{"compound": "orthorhombic CuO (copper(II) oxide)", "space_group": "Pnma", "method": "LDA", "unit cell volume (Z = 4) [Å³]": 73.96}
{"compound": "HfNbSe2Te2", "space_group": "P-3m1", "method": "LDA", "unit cell volume (Z = 1) [Å³]": 141.6, "volume per atom [Å³]": 23.59}
{"compound": "wurtzite-derived orthorhombic zinc tin nitride", "space_group": "Pna21", "method": "SevenNet-0 (machine-learned potential)", "unit cell volume [Å³]": 224.6, "number of atoms in the cell": 16}
{"compound": "rhombohedral Sb", "space_group": "R-3m", "method": "PW91", "unit cell volume (hexagonal axes) [Å³]": 192.7, "number of atoms in the cell": 6}
{"compound": "Y6ZnAg", "space_group": "I4/mmm", "method": "r²SCAN", "unit cell volume [Å³]": 457.0, "number of formula units Z": 2}
{"compound": "tetragonal Ga6P2As3Sb", "space_group": "P-4m2", "method": "PET-OMAD-S+D3(BJ) (machine-learned potential)", "unit cell volume [Å³]": 263.7, "number of atoms in the cell": 12}
{"compound": "FrK2H3", "space_group": "P-3m1", "method": "PBEsol", "unit cell volume (6 atoms) [Å³]": 151.1}
{"compound": "cubic Ti3Zn2O", "space_group": "P4132", "method": "PET-MAD-S 1.6 (machine-learned potential)", "unit cell volume (24 atoms) [Å³]": 313.0}
{"compound": "trigonal Ni2MoSe5", "space_group": "P-3", "method": "r2SCAN+rVV10", "unit cell volume [Å³]": 1204, "number of atoms in the cell": 64}
{"compound": "TaNb2IrNi2", "space_group": "I4/mmm", "method": "SevenNet-l3i5 (machine-learned potential)", "remark": "doubtful: it relaxed to a cell whose proportions differ from the given one's by over 8%", "unit cell volume (24 atoms) [Å³]": 366.4}
{"compound": "Zr2C", "space_group": "P42/mnm", "method": "r²SCAN", "unit cell volume (Z = 2) [Å³]": 103.1, "volume per atom [Å³]": 17.19}
{"compound": "Ru4Zn3Sn", "space_group": "I4/mmm", "method": "SevenNet-0 (machine-learned potential)", "unit cell volume [Å³]": 235.3, "number of formula units Z": 2}